Calculations on In3GaAl2P6 (space group P3m1) with r2SCAN meta-GGA yield a frequency of the lowest Γ-point optical mode (negative values denote imaginary frequencies) of 40.18 cm⁻¹, an average κ_L at 300 K of 30.33 W/m·K, a 300 K lattice thermal conductivity (LTC) transverse to the c axis of 36.21 W/m·K and an orientation-averaged phonon thermal conductivity at 300 K for isotopically pure material of 30.57 W/m·K.

Calculations on Cu2ZnO4 (space group Fd-3m, No. 227) with HSE06 hybrid DFT yield a calculated lowest direct bandgap of 2.13 eV.

Calculations on FeNi2Au (space group I4/mmm) with r2SCAN meta-GGA yield a spectral extent of optical hyperbolicity of 0.00 eV and an average interband contribution to Im(ε) in the 800–2500 nm range of 32.

With r2SCAN meta-GGA, we obtain for a (010) slab of AgSbSO2F6 (space group P21/c, No. 14) (outermost layer O (out of SO), subsurface F, F, O, S (out of SO) and 2 F) a direction-averaged surface stress (tensile positive) of 0.3 N/m.

Calculations on Ta3Al2C (100) [P4132]/LiCl (100) [Fm-3m] with r2SCAN+rVV10 (remark: this method failed a lab check: work of separation) yield an ideal work of separation (W_sep) of 0.714 J m⁻².

With HSE06 with spin–orbit coupling, we obtain for electrons in the conduction band of Pd(SO4)2 (space group C2/m, No. 12) a peak relaxation-time-normalized power factor at 300 K of 6.7 ×10¹⁰ W/(m K² s), a peak relaxation-time-normalized power factor at 600 K of 12 ×10¹⁰ W/(m K² s) and a peak relaxation-time-normalized power factor at 900 K of 13 ×10¹⁰ W/(m K² s).

With r2SCAN meta-GGA, we obtain for Ba4Zn2Sb3P (space group Cm, No. 8) a frequency of the lowest Γ-point optical mode (negative values denote imaginary frequencies) of 43.40 cm⁻¹.

Calculations on Ta2V3Ga (space group R-3m) with r2SCAN meta-GGA yield a shortest V–V distance of 2.45 Å, a V–Ga nearest-neighbor distance of 2.57 Å and a Ta–Ga nearest-neighbor distance of 2.88 Å.

Calculations on δ′-SrSiO3 with r2SCAN shifted to the HSE06 gap yield a RI (long-wavelength limit) of 1.66, an ε_∞ of 2.76, a RI at 589 nm of 1.67, a birefringence in the long-wavelength limit of 0.003, a birefringence at a wavelength of 589 nm of 0.003 and an Abbe value of 69. In the lab, SrSiO3 (monoclinic) shows a refractive index of 1.637 (at 589 nm, larger of two listed indices).

Calculations on the (102) surface of MgHg2CdTe4 (space group I-42m) with r2SCAN meta-GGA yield a surface energy of 0.23 J m⁻².

With r2SCAN with HSE06 band edges, we obtain for Li on Ca's site in Ca2B6O11 (space group P21/c) (site 4e at 0.42 0.16 0.64) (remark: further charges may be stable) a no. of unpaired e⁻ (charge 0) of 1 and a no. of unpaired e⁻ (charge -1) of 0.00.

Calculations on HfZr2NbN4 (space group P2/m, No. 10) with HSE12s yield an electronic density of states near the Fermi level (within about 0.4 eV) of 0.309 states/eV per atom.

With r2SCAN+rVV10 shifted to the HSE06 gap, we obtain for Rb4Tb3NpS8 (space group R-3m) a real part of the refractive index at 589 nm with the electric field perpendicular to c of 2.52 and a refractive index for 589 nm light polarised parallel to the c-axis of 2.15.

Calculations on LaMg3N3 (space group P63/mmc) with r2SCAN meta-GGA yield a magnetic moment per atom of 0.00 μ_B/atom.

With r2SCAN meta-GGA, we obtain for Ti4N3 (space group Cmmm) a mean onsite force constant of the titanium atoms of 235 N/m and a mean onsite force constant of the nitrogen atoms of 251 N/m.

Calculations on La3Zn11 (space group Immm, No. 71) with r2SCAN meta-GGA yield a mean atomic volume of 19.3 Å3/atom.

Calculations on HfW2 on ZnO (10-10) with r2SCAN with HSE06 band edges (remark: this method failed its lab check) yield a Schottky barrier height for electrons of -0.47 eV and a Schottky barrier height for holes of 2.97 eV.

Calculations on the Mössbauer signal from 193Ir nuclei in ternary skutterudite Ge3Ir2Se3 with r2SCAN meta-GGA yield an average isomer shift relative to Ir metal of -0.21 mm/s.

With r2SCAN meta-GGA, we obtain for a (0001) slab of CsSc2TaO6 (space group R-3, No. 148) a surface ionization potential of 4.38 eV.

With r2SCAN+rVV10, we obtain for CuC2O2N2H10Cl2 (space group P-1, No. 2) a K/G of 1.76, a longitudinal sound velocity of 4.21 km/s, a shear sound velocity of 2.39 km/s, a Debye velocity of 2.66 km/s, a Debye temperature of 378 K and a lower limit of lattice thermal conductivity of 1.1 W/m·K.

Calculations on KP6 (space group Pm-3m, No. 221) with r2SCAN meta-GGA yield an enthalpy of formation of 0.45 eV atom⁻¹.

Calculations on a (11-20) slab of W2RuNi2Si4 (space group P3m1, No. 156) (3.9-Å-thick slab) with r2SCAN+rVV10 yield a work function φ of 4.72 eV.

Calculations on La5Ir2Sn (space group I4/mcm) with r2SCAN meta-GGA yield a La 5d PDOS at E_F (states/eV/La atom) of 0.94, a La 4f PDOS at E_F (states/eV/La atom) of 0.093, an Ir 5d PDOS at E_F (states/eV/Ir atom) of 0.26, a Sn 5s PDOS at E_F (states/eV/Sn atom) of 0.031 and a Sn 5p PDOS at E_F (states/eV/Sn atom) of 0.32.

Calculations on MnFeSbO6 (space group P42nm, No. 102) (temperature: 600 K) with r2SCAN+U yield a κ_lat of 11 W/m·K, a phonon thermal conductivity of the isotopically pure crystal of 11 W/m·K, a lattice thermal conductivity at a grain size of 100 nm of 7.3 W/m·K, a lattice contribution to the thermal diffusivity of 3.0 mm²/s, a ρc_v of 3.61 MJ/(m³ K) and a specific-heat-weighted anharmonic phonon linewidth in percent of frequency of 2.0.